We ran r2SCAN+rVV10 shifted to the HSE06 gap on Cs2KBi2Cl9 (P321) and found that its direct-transition absorption onset at α = 1 × 10⁴ cm⁻¹ is 4.12 eV, its computed absorption onset relative to the band gap is 0.02 eV, its direct-transition absorption onset at α = 10 × 10⁴ cm⁻¹ is 4.35 eV, its absorption coefficient at 589 nm from direct transitions is 0.00 per μm and its ideal solar cell efficiency η (thickness L = 0.5 μm, direct absorption) is 0.0 %.

When HfVFe (Amm2) is calculated with r2SCAN meta-GGA, the formation enthalpy is -0.1 eV/atom.

We ran r2SCAN meta-GGA on tetragonal SrCo$_{4}$In$_{2}$Ge$_{4}$ (I-42m) and found that its atomic volume is 17 Å3/atom.

We ran r2SCAN meta-GGA on orthorhombic Ti$_{3}$Cu$_{4}$Si$_{4}$ (Immm) and found that its T$_{Curie}$ is 124 K, its magnetic transition temperature (MFA) is 148 K, its Θ$_{CW}$ is 148 K and its magnon bandwidth is 270 meV.